At the r2SCAN level, monoclinic Ag3 In2 O12 P3 (space group C2/c) shows a modulus of rigidity of 37.2 GPa, an E-modulus of 99.1 GPa, a Poisson's ratio of 0.33, a crystal density of 5.64 g cm⁻³, a hydrostatic bulk modulus of 95.2 GPa and a universal anisotropy index A^U of 0.55. According to r2SCAN, W4MoCr (space group P4/mmm) has a magnitude of e²qQ/h at the Cr site of 3.89 MHz and a maximum chromium nuclear quadrupole resonance (NQR) frequency of 1.95 MHz. According to PBEsol, orthorhombic B2 Ir1 (space group Pmmn) has an incompressibility of 295 GPa. At the r²SCAN+rVV10 level, a film of magnesium telluride (11-20) (P6_3mc) on copper indium diselenide (101) (I-42d) shows a W_sep of 0.500 J/m^2, a closest atomic contact across the interface of 2.55 Å and an interface dipole (ID) of -0.105 eV. At the r2SCAN level, the (110) face of cubic Co2 Mg1 S4 (space group Fd-3m) (outermost layer S, subsurface Co, from the bulk band edges) shows a conduction band minimum below the vacuum level of 5.33 eV. According to r²SCAN+rVV10, a film of aluminum(100) (Fm-3m) on barium orthostannate (001) (I4/mmm) (remark: this method failed a lab check: work of separation) has a W_sep of 0.937 J/m^2. At the r²SCAN+rVV10 level, orthorhombic As1 Cu1 S2 (space group Pnma) shows a principal component of the electric field gradient at the copper site of -1.33 ×10²¹ V/m², an EFG asymmetry parameter η at the Cu site of 0.83, a magnitude of e²qQ/h at the Cu site of 7.07 MHz, a maximum copper nuclear quadrupole resonance (NQR) frequency of 3.92 MHz, a principal component of the electric field gradient at the arsenic site of -18.7 ×10²¹ V/m² and an EFG asymmetry parameter η at the As site of 0.00. According to r2SCAN, the (100) face of tetragonal Nb1 P1 Si1 (space group P4/nmm) (outermost layer Nb1 P1 Si1, subsurface Nb1 P1 Si1) has a Nb surface-atom displacement along the outward normal, referenced to the slab center of -0.17 Å, a Si surface-atom displacement along the outward normal, referenced to the slab center of 0.07 Å and a P surface-atom displacement along the outward normal, referenced to the slab center of -0.24 Å. At the r²SCAN+rVV10 level, Ge substituting for Mo in 3R-MoS2 (space group R3m) (1 in 16) (remark: doubtful: the moment doesn't fit the electron count, so bands are partly filled on this k-mesh) shows a total spin magnetic moment of the cell of 1.763 μ_B and a largest single-site spin moment (m_max) of 0.202 μ_B. According to PET-OMat-S (machine-learned potential), orthorhombic ordered Ga0.75Al0.25P0.5Sb0.5 (space group Amm2) has an incompressibility of 57 GPa. At the MACE-MPA-0 (machine-learned potential) level, orthorhombic As1 Cs1 Na2 (space group Pmmn) shows a modulus of rigidity (Hill average) of 6.90 GPa, a modulus of elasticity (Hill average) of 17.72 GPa, a Voigt-Reuss-Hill Poisson ratio ν_VRH of 0.284, a longitudinal wave speed cL in a polycrystal of 2.717 km s⁻¹, a polycrystalline transverse sound velocity of 1.491 km s⁻¹ and a Debye temperature (elastic) of 152.8 K. According to HSE06, trigonal Al2 Co2 Ni1 Ru1 (space group P3m1) has a DOS near EF (about ±0.2 eV) of 0.297 states/eV per atom, a spin polarization ratio near the Fermi energy of -13.34 % and a largest single-site spin moment (m_max) of 1.659 μ_B. At the r²SCAN+rVV10 level, triclinic C10H10Cl2N2 (space group P-1) shows a second-order elastic constant C11 of 17.7 GPa, a second-order elastic constant C12 of 6.6 GPa, a second-order elastic constant C13 of 9.3 GPa, a second-order elastic constant C22 of 34.6 GPa, a second-order elastic constant C23 of 4.2 GPa and a second-order elastic constant C33 of 16.1 GPa. At the r2SCAN level, cubic Al1 H6 Na3 (space group Fm-3m) shows a calculated lowest direct bandgap of 3.40 eV. According to r²SCAN+rVV10, Fm-3m CaSe(100) on R3m GeTe(11-20) has a W_sep of 0.360 J/m^2, a closest atomic contact across the interface of 2.99 Å and an interface dipole (ID) of -0.572 eV. At the r2SCAN level, tetragonal Mg1 Ni2 Pd5 (space group P4/mmm) shows a net magnetic moment μ of 0.37 μB per atom. According to r²SCAN+rVV10, monoclinic Cs2 Pa1 Se4 U1 (space group P2/m) has a calculated band gap of 0.00 eV. According to r2SCAN, orthorhombic Ba1 O4 Y2 (space group Cmcm) (600 K) has a median mean free path of heat carriers of 14 nm, a median speed of heat-carrying phonons of 3.0 km s⁻¹ and a median lifetime of the phonons responsible for heat conduction of 4.7 ps. At the r2SCAN level, cubic Au1 Ca6 Sr2 (space group Fm-3m) shows a second-order elastic constant C11 of 22.0 GPa, a second-order elastic constant C12 of 15.3 GPa and a second-order elastic constant C44 of 12.8 GPa. At the r2SCAN level, tetragonal Ir2 Nb1 Sr1 Ta1 (space group I-4m2) shows an average volume of strontium atoms by Bader partitioning of 17.9 Å3, an average volume of tantalum atoms by Bader partitioning of 16.5 Å3, an average volume of niobium atoms by Bader partitioning of 15.7 Å3 and an average volume of iridium atoms by Bader partitioning of 28.2 Å3. At the r2SCAN level, triclinic O10 P2 Sn5 (space group P-1) shows an incompressibility of 18 GPa. According to r²SCAN+rVV10, a film of PrMg(110) (Pm-3m) on strontium dialuminate (110) (C2/c) (remark: this method failed a lab check: work of separation) has a W_sep of 1.85 J/m^2. According to r²SCAN+rVV10, a film of Pd3Te2(021) (Cmcm) on Ta2Ni(211) (I4/mcm) has a W_sep of 3.78 J/m^2, a closest atomic contact across the interface of 2.54 Å and a Φ(Pd3Te2) − Φ(Ta2Ni) of 0.50 eV. At the r2SCAN level, amorphous Zn79In21 oxide (remark: a learned potential made the glass) shows a static dielectric constant of 13.420.